Crystal; Symmetry; Functional; Result
ZrSnO4; C2/c; DFT (PBEsol); "unit cell volume (24 atoms) 273.3 Å³; volume per atom 11.39 Å³"
cubic K2CdZnF6; Fm-3m, No. 225; DFT (r2SCAN); "conventional cell volume 597.2 Å³; number of formula units Z 4"
monoclinic C7H7MgNO6; C2/c, No. 15; r²SCAN+rVV10; "conventional cell volume 802.6 Å³; number of atoms in the cell 88"
rhombohedral NbO; R-3m, No. 166; DFT (PBEsol); cell volume (hexagonal axes, Z = 3) 63.70 Å³
rhombohedral Zn2Sn2SeTe3; R3m, No. 160; rev-vdW-DF2; "unit cell volume (hexagonal axes) 655.9 Å³; number of formula units Z 3"
Cu4TeSe; P3m1; DFT (r2SCAN); unit cell volume (6 atoms) 109.4 Å³
AgAl6; I4/mmm; DFT (PBEsol); "unit cell volume (Z = 2) 226.8 Å³; volume per atom 16.20 Å³"
tetragonal ordered GaP0.5Sb0.5; P-4m2, No. 115; SevenNet-0 (machine-learned potential); "unit-cell volume 99.02 Å³; number of atoms in the cell 4"